Calculated properties

NaLaO2 (I41/amd)
functional: PBEsol
conventional cell volume (16 atoms): 258.2 Å³

RuOs2Pd4 intermetallic (C2/m, No. 12)
functional: BEEF-vdW
unit cell volume: 209.9 Å³
number of formula units Z: 2

CaGa2Sb2O7 (R32, No. 155)
functional: r2SCAN
cell volume (hexagonal axes): 570.8 Å³
number of formula units Z: 3

Ni5GeSe2 (I4/mmm, No. 139)
functional: r2SCAN
unit cell volume (16 atoms): 237.6 Å³

ordered Mg0.4Cd0.6S (I-4m2, No. 119)
functional: r2SCAN+rVV10
cell volume V (20 atoms): 478.6 Å³

CaNi9Zn2 intermetallic (P4/mbm, No. 127)
functional: r2SCAN
unit-cell volume (Z = 2): 300.0 Å³
volume per atom: 12.50 Å³

Ge2Si (Imm2, No. 44)
functional: PBE
cell volume V (Z = 4): 270.3 Å³

Ta2Te (tantalum telluride) (C2/m, No. 12)
functional: r2SCAN
unit-cell volume (Z = 8): 494.6 Å³

La2AuAgAl6 intermetallic (P4mm, No. 99)
functional: PBEsol
unit cell volume: 205.2 Å³
number of formula units Z: 1

Li2NbCl6 (lithium niobium chloride) (Pnnm, No. 58)
functional: r2SCAN
unit cell volume (18 atoms): 401.9 Å³

Tl2TiF6 (P-3m1)
functional: LDA
volume of the conventional unit cell: 133.3 Å³
number of atoms in the cell: 9

2H-tungsten diselenide (P63/mmc, No. 194)
functional: r2SCAN+D3(BJ)
unit cell volume (Z = 2): 123.1 Å³
volume per atom: 20.52 Å³